DFT results

At the DFT-r2SCAN level, CrMg2SrH8 (P-3m1, #164) shows a colour CIELAB (L*) of 43, a colour CIELAB (a*) of -6, a colour CIELAB (b*) of -4 and a colour CIELAB (C*) of 7.
At the DFT-r2SCAN level, the (112) surface plane of In4NiLa (Cmcm, #63) (no spin) shows a surface energy of 0.8 J/m².
At the r²SCAN with HSE06 band edges level, a zinc antisite on the silver site (ZnAg) in ZnAgPO4 (P2_1, #4) (site 2a at 0.04 0 -0.0) (remark: further charges may be stable) shows a transition level above valence band (+1/-1) of 3.68 eV.
At the DFT-r2SCAN level, Al3CuYGd2Si2 (Amm2, #38) shows a resistivity times mean free path along worst axis of 31.8 ×10⁻¹⁶ Ω m².